We ran r²SCAN+rVV10 on ScLaS2 [P4/mmm] and found that its cell volume V (Z = 1) is 88.19 Å³ and its volume per atom is 22.05 Å³.